Calculated properties

We ran DFT-HSE06 on Na$_2$LiIrO$_4$ (#10) and found that its calculated bandgap energy is 2.14 eV.